Computed values

When SrCaCu(PO4)2 (P-1) is calculated with r2SCAN, the distance between the nearest phosphorus and oxygen atoms is 1.51 Å, the distance between the nearest copper and oxygen atoms is 1.92 Å, the distance between the nearest calcium and oxygen atoms is 2.27 Å and the distance between the nearest strontium and oxygen atoms is 2.50 Å.
We ran r2SCAN on Mg2InGa3 (C2/c) and found that its shortest Ga–Ga distance is 2.78 Å, its distance between the nearest magnesium and gallium atoms is 2.90 Å and its distance between the nearest indium and gallium atoms is 2.97 Å.
We ran r2SCAN on Mg3ZnAl (C2/m) and found that its distance between the nearest zinc and aluminum atoms is 2.66 Å and its distance between the nearest magnesium and zinc atoms is 2.73 Å.
We ran r2SCAN on Zr3NbSb (C2/m) and found that its shortest Nb–Nb distance is 2.92 Å, its distance between the nearest zirconium and niobium atoms is 2.98 Å and its distance between the nearest zirconium and antimony atoms is 3.03 Å.
When C4H7CdIN2OS2 (P21/c) is calculated with r²SCAN+rVV10, the distance between the nearest nitrogen and hydrogen atoms is 1.01 Å, the distance between the nearest carbon and hydrogen atoms is 1.09 Å, the distance between the nearest carbon and nitrogen atoms is 1.17 Å, the distance between the nearest carbon and oxygen atoms is 1.32 Å, the distance between the nearest carbon and sulfur atoms is 1.64 Å and the distance between the nearest cadmium and nitrogen atoms is 2.23 Å.
When UH4I5 (I4) is calculated with r²SCAN+rVV10, the shortest H–H distance is 0.74 Å and the distance between the nearest uranium and iodine atoms is 2.87 Å.
We ran r²SCAN+rVV10 on C4H5ON2Br (P-1) and found that its distance between the nearest hydrogen and nitrogen atoms is 1.01 Å, its distance between the nearest carbon and hydrogen atoms is 1.09 Å, its distance between the nearest carbon and nitrogen atoms is 1.33 Å, its distance between the nearest carbon and oxygen atoms is 1.34 Å, its shortest C–C distance is 1.36 Å and its distance between the nearest carbon and bromine atoms is 1.86 Å.
When Hf3Pd12In (P4/mmm) is calculated with r2SCAN, the distance between the nearest hafnium and palladium atoms is 2.75 Å, the shortest Pd–Pd distance is 2.80 Å and the distance between the nearest palladium and indium atoms is 2.82 Å.
When Rb4NaPu3O8 (R-3m) is calculated with r2SCAN, the distance between the nearest plutonium and oxygen atoms is 2.28 Å, the distance between the nearest sodium and oxygen atoms is 2.52 Å and the distance between the nearest rubidium and oxygen atoms is 2.81 Å.
We ran r2SCAN on Rh3Sn7 (Im-3m) and found that its distance between the nearest rhodium and tin atoms is 2.76 Å.
We ran r2SCAN on Sr3Ag3In (C2/m) and found that its distance between the nearest silver and indium atoms is 2.79 Å, its shortest Ag–Ag distance is 2.84 Å and its distance between the nearest strontium and silver atoms is 3.32 Å.
When KNa2PuCl6 (R3) is calculated with r²SCAN+U, the distance between the nearest plutonium and chlorine atoms is 2.74 Å, the distance between the nearest sodium and chlorine atoms is 2.75 Å and the distance between the nearest potassium and chlorine atoms is 3.05 Å.
When Y6BiAs3S2 (C2/m) is calculated with r2SCAN, the distance between the nearest yttrium and arsenic atoms is 2.81 Å, the distance between the nearest yttrium and sulfur atoms is 2.84 Å and the distance between the nearest yttrium and bismuth atoms is 3.02 Å.
We ran r2SCAN on SrCu2Al2 (I4/mmm) and found that its distance between the nearest copper and aluminum atoms is 2.51 Å and its distance between the nearest strontium and copper atoms is 3.24 Å.
When GeAs2O4 (P21/c) is calculated with r2SCAN, the distance between the nearest arsenic and oxygen atoms is 1.77 Å and the distance between the nearest germanium and oxygen atoms is 1.91 Å.
We ran r2SCAN on BaMgRhZn2 (P4/mmm) and found that its distance between the nearest magnesium and rhodium atoms is 2.46 Å, its distance between the nearest rhodium and zinc atoms is 2.47 Å and its distance between the nearest barium and zinc atoms is 3.49 Å.